DFT (r2SCAN) gives the copper magnesium sulfide Cu₄Mg₅S₇ [P3̄m1, trigonal] a cell volume per atom of 16 Å³ per atom.